First-principles data

Crystal & Space group & Theory & Remark & Result \\
\hline
tetragonal F$_6$MnNiZn & P4$_2$nm, tetragonal & r2SCAN+U & - & unit cell volume 214.9 Å³; number of atoms in the cell 18 \\
FeRhAl2 & P4/mmm & SCAN+rVV10 & doubtful & conventional cell volume 50.08 Å³; number of atoms in the cell 4; volume per atom 12.52 Å³ \\
Ba3Be3As2PH3 & R3 & DFT-PBEsol & - & cell volume (hexagonal axes) 625.5 Å³; number of atoms in the cell 36; volume per atom 17.38 Å³ \\
Ag2MnSiS4 & I-4 & DFT-r2SCAN & - & unit cell volume 342.1 Å³; number of formula units Z 2 \\
hexagonal CoLi$_8$O$_6$ & P6$_3$cm, hexagonal & CHGNet 0.3.0 (machine-learned potential) & - & cell volume (30 atoms) 288.6 Å³ \\
monoclinic FeGe$_2$ & C2/m, monoclinic & DFT-r2SCAN & - & unit-cell volume (Z = 4) 176.4 Å³ \\
triclinic CuGa$_2$LiSSe$_3$ & P1, triclinic & DFT-HSE06 & - & cell volume 174.4 Å³; number of formula units Z 1 \\
tetragonal Cd$_6$Cs$_2$O$_7$ & P4$_2$/mnm, tetragonal & DFT-r2SCAN & - & volume of the conventional unit cell (Z = 2) 504.9 Å³ \\
triclinic C$_{18}$H$_{16}$Cl$_2$N$_4$O$_2$S$_2$ & P$\bar{1}$, triclinic & HSE06+D3 & - & cell volume (44 atoms) 484.9 Å³ \\
triclinic C$_7$H$_{14}$ClNO$_6$ & P$\bar{1}$, triclinic & r2SCAN+rVV10 & - & cell volume V (58 atoms) 521.4 Å³ \\
monoclinic In$_3$Sc$_2$Se$_6$Y & C2/m, monoclinic & DFT-r2SCAN & - & volume of the unit cell (Z = 2) 636.4 Å³ \\
hexagonal CaGa$_2$Si$_2$Sr & P6$_3$/mmc, hexagonal & DFT-r2SCAN & - & cell volume V 272.0 Å³; number of formula units Z 2 \\
cubic Ce$_3$I$_3$Ir & I4$_1$32, cubic & DFT-r2SCAN & - & unit cell volume (Z = 8) 1996 Å³; volume per atom 35.65 Å³ \\
monoclinic GaH$_2$O$_4$Sc & Pm, monoclinic & r2SCAN+rVV10 & - & volume of the unit cell 76.72 Å³; number of formula units Z 1 \\
orthorhombic Bi$_2$NiO$_6$ & Pnnm, orthorhombic & DFT-PBEsol & - & volume of the unit cell 250.0 Å³; number of formula units Z 2 \\
hexagonal AlGa$_2$Zr$_6$ & P$\bar{6}$2m, hexagonal & PET-OMAD-S (machine-learned potential) & - & cell volume 182.8 Å³; number of atoms in the cell 9 \\
hexagonal AsC$_3$Nb$_2$Zr$_2$ & P6$_3$/mmc, hexagonal & DFT-PBEsol & - & conventional cell volume 213.3 Å³; number of formula units Z 2 \\
chalcopyrite BCuS$_2$ & - & PET-OMAD-S (machine-learned potential) & - & unit-cell volume 220.0 Å³; number of formula units Z 4; volume per atom 13.75 Å³ \\
ScMn4Si2 & P42/mnm & DFT-r2SCAN & - & cell volume V 204.1 Å³; number of atoms in the cell 14 \\
CuInS2 & R3m & PET-OMat-S (machine-learned potential) & - & volume of the conventional unit cell (hexagonal axes) 260.8 Å³; number of formula units Z 3 \\
BeCdSi₂P₄ & I-4, #82 & DFT-HSE06 & - & conventional cell volume 301.6 Å³; number of formula units Z 2 \\
hexagonal AuRa & P6$_3$/mmc, hexagonal & DFT-r2SCAN & - & unit cell volume 160.1 Å³; number of atoms in the cell 4 \\
goslarite (ZnSO$_4$·7H$_2$O) & - & r2SCAN0 & - & volume of the unit cell 946.1 Å³; number of formula units Z 4 \\
tetragonal Ga$_7$La$_2$Pt & P4mm, tetragonal & DFT-r2SCAN & - & unit cell volume 201.7 Å³; number of formula units Z 1; volume per atom 20.17 Å³ \\